Simulation summary

compound; space group; system; theory; remark; calculated electronic band gap [eV]
Ge2N8SiTi3; R3m, no. 160; -; BEEF-vdW; -; 0.00
LiNd6O4(BO3)3F2; C2/c; -; HSE06 hybrid DFT; 4f levels left out; 5.99
Mn2Pd3Ni; C2/m; -; r2SCAN+SOC; -; 0.00
ordered CdS0.5Te0.5; Cm, no. 8; -; PBEsol0; -; 1.32
KCdSbCl6; P312; (11-20) surface, 13.7 Å film; N12-SX; -; 4.31
AlAsLi4O6; C2, no. 5; -; HSE06 hybrid DFT; -; 6.17
Au2BiPSr2; P-6m2, no. 187; -; r2SCAN+rVV10; -; 0.00
C17H13BrO2Se; P-1; -; HSE06 hybrid DFT; -; 3.36
ordered Zr0.5Ti0.5Ir3; Fm-3m, no. 225; 1/1 SL; vdW-DF-C09; -; 0.00
AuIrO2; P63/mmc, no. 194; at the lattice parameters of AuAlO2; HSE06 hybrid DFT; -; 1.89
H3Ni; R-3c, no. 167; -; HSE12; -; 0.00
Rb4HfSe4; I-42m; on the lattice of Rb4HfS4; GW (G0W0 from r2SCAN); -; 4.04